When V3Ru2Ga2 (space group R-3m) is calculated with DFT-r2SCAN, the ΔE$_{f}$ is -0.43 eV per atom.

We ran r²SCAN+rVV10 on tetragonal Mg$_{2}$Rb$_{2}$CsCl$_{7}$ (space group I4/mmm, #139) and found that its ΔE$_{f}$ is -2.32 eV per atom.

When Cs8AuTl6In5 (space group R-3c) is calculated with r²SCAN+rVV10, the ΔE$_{f}$ is -0.28 eV per atom.

We ran MACE-MPA-0 (machine-learned potential) on tetragonal Co$_{3}$PtZr$_{2}$Si$_{4}$ (space group P$\bar{4}$m2, #115) and found that its ΔE$_{f}$ is -0.82 eV per atom.

When triclinic VCoO$_{3}$ (space group P$\bar{1}$, #2) is calculated with r²SCAN+U, the ΔE$_{f}$ is -2.00 eV per atom.

We ran DFT-r2SCAN on tetragonal Al$_{3}$ZnLa (space group I$\bar{4}$m2, #119) and found that its ΔE$_{f}$ is -0.43 eV per atom.

When rhombohedral Ti$_{3}$ZnO$_{7}$ (space group R3, #146) is calculated with r²SCANh, the ΔE$_{f}$ is -3.06 eV per atom.

When orthorhombic CuHf$_{2}$Si$_{3}$ (space group Amm2, #38) is calculated with DFT-r2SCAN, the ΔE$_{f}$ is -0.38 eV per atom.

When rhombohedral IrV$_{2}$C (space group R$\bar{3}$m, #166) is calculated with DFT-r2SCAN, the ΔE$_{f}$ is -0.60 eV per atom.

We ran MS-B86bl on tetragonal Sn$_{2}$TeO$_{5}$ (space group P$\bar{4}$2$_{1}$c, #114) (remark: doubtful: it includes the strain energy of another functional's geometry) and found that its ΔE$_{f}$ is -0.90 eV per atom.

We ran DFT-r2SCAN on monoclinic Cu$_{6}$BaTe$_{6}$Se (space group P2, #3) and found that its ΔE$_{f}$ is -0.38 eV per atom.

When HgS (α (cinnabar), P3121) is measured, the formation enthalpy is -58.2 kJ/mol (298 K). We ran DFT-r2SCAN on HgS (space group P42/mnm) and found that its ΔE$_{f}$ is -0.16 eV per atom.

When CaNiAs2 (space group Cmcm) is calculated with DFT-r2SCAN, the ΔE$_{f}$ is -0.76 eV per atom.

We ran BLYP on monoclinic InKS$_{2}$ (space group C2/c, #15) and found that its ΔE$_{f}$ is -1.02 eV per atom.

When Ca4In5 (space group P63/mmc) is calculated with DFT-r2SCAN, the ΔE$_{f}$ is -0.45 eV per atom.

We ran DFT-r2SCAN on La5In2Sn (space group I4/mcm) and found that its ΔE$_{f}$ is -0.64 eV per atom.

We ran revPBE+D3 on Mn4Nb2O9 (space group P-3c1) (remark: D3 may have made this false) and found that its ΔE$_{f}$ is -2.03 eV per atom.

When triclinic TaSbO$_{4}$ (space group P$\bar{1}$, #2) is calculated with DFT-r2SCAN, the ΔE$_{f}$ is -2.38 eV per atom.

When monoclinic IrAlSr$_{2}$S$_{5}$ (space group P2/c, #13) is calculated with DFT-r2SCAN, the ΔE$_{f}$ is -1.54 eV per atom.

When orthorhombic Al$_{2}$RhSc (space group Pnma, #62) is calculated with DFT-r2SCAN, the ΔE$_{f}$ is -0.87 eV per atom.

We ran r²SCAN+D3(BJ) on triclinic In$_{3}$TlH$_{4}$Se$_{4}$ (space group P1, #1) and found that its ΔE$_{f}$ is -0.36 eV per atom.

When monoclinic InGeO (space group C2/m, #12) is calculated with DFT-r2SCAN, the ΔE$_{f}$ is -1.02 eV per atom.

When orthorhombic TlH$_{2}$SI (space group Pmma, #51) is calculated with r²SCAN+rVV10, the ΔE$_{f}$ is -0.34 eV per atom.

We ran DFT (LDA) on tetragonal Ga$_{4}$Fe$_{2}$Sc (space group I4/mmm, #139) (remark: doubtful: it includes the strain energy of another functional's geometry) and found that its ΔE$_{f}$ is -0.36 eV per atom.